First-principles data

Compound  Space group  Theory  Remark  Result
Sc4OsCl4  C2/c, no. 15  r2SCAN + spin-orbit coupling  The undoped crystal's own electrons and holes change the coefficient by 10 μV/K or more up to 10¹⁸ per cm³ at 600 K and up to 10²⁰ at 900 K, and the second set's often at heavier doping and lower temperature too. Those values hang on the gap, and on giving electrons and holes the same relaxation time. r2SCAN usually makes a gap too narrow. HSE06 gives these bands a gap of 1.30 eV  intrinsic thermopower along the most conductive direction at 600 K 496 uV/K; intrinsic thermopower along the most conductive direction at 900 K 381 uV/K; Seebeck coeff. (intrinsic, 2nd most conductive direction, 600 K) -654 uV/K; Seebeck coeff. (intrinsic, 2nd most conductive direction, 900 K) -500 uV/K; intrinsic Seebeck coefficient along the least conductive principal axis at 600 K -629 uV/K; intrinsic Seebeck coefficient along the least conductive principal axis at 900 K -474 uV/K
SrAu2O4  I41/a  r2SCAN + spin-orbit coupling  -  S (undoped, 900 K) -360 uV/K
IrGa3  P42/mnm, no. 136  HSE06 + spin-orbit coupling  -  intrinsic Seebeck coefficient along the a axis at 300 K -49 uV/K; intrinsic Seebeck coefficient along the a axis at 600 K -71 uV/K; intrinsic Seebeck coefficient along the a axis at 900 K -101 uV/K; intrinsic c-axis thermopower at 300 K 132 uV/K; intrinsic c-axis thermopower at 600 K 126 uV/K; intrinsic c-axis thermopower at 900 K 95 uV/K
LaBiO4  C2/c, no. 15  r2SCAN + spin-orbit coupling  The undoped crystal's own electrons and holes change the coefficient by 10 μV/K or more up to 10¹⁸ per cm³ at 900 K, and the second set's often at heavier doping and lower temperature too. Those values hang on the gap, and on giving electrons and holes the same relaxation time. r2SCAN usually makes a gap too narrow. HSE06 gives these bands a gap of 2.49 eV  S (undoped, 900 K) -728 uV/K